Computed values

According to r2SCAN, the Mn-Au compound Mn2Au in I4/mmm has an ω_max of 230 1/cm, a DOS-weighted average phonon frequency ω_av of 150 1/cm, a Θ_D from the first moment of the phonon DOS of 288 K, a width of the widest forbidden frequency range between phonon bands of 36 1/cm, an energy of zero-point lattice vibrations of 27.9 meV atom⁻¹ and a c_v at 298 K of 0.232 kJ/(kg K).
At the LDA level, aluminum tetraoxycarbide in Cmc21 (under biaxial strain of +1% in the (001) plane, other dimensions fixed) shows an energy relative to the unstrained structure of 2.406 meV atom⁻¹ and an average of the two in-plane principal stresses (tension taken as positive) of 3.149 GPa.
At the PBEsol level, niobium molybdenum nitride (NbMoN) in Pmn21 shows an atomic volume of 12.5 Å3/atom.
According to r2SCAN+rVV10, a NiAs-type niobium monosulfide(10-12) slab has a work function φ of 3.69 eV.
At the r2SCAN+rVV10 level, the (01-11) surface of berlinite (AlPO4) in P3121 shows a specific surface energy of 1.31 J/m2.
According to r2SCAN+rVV10, K4HCl3 in Cmmm has a K–H nearest-neighbor distance of 2.98 Å and a K–Cl nearest-neighbor distance of 3.07 Å.
According to HSE06, zinc chromium tin oxide (ZnCr2SnO6) in R3 has a calculated VBM–CBM gap of 3.97 eV.
According to PBEsol, hafnium palladium copper germanide (HfPdCuGe2) in I-4m2 has an atomic volume of 15.7 Å3/atom.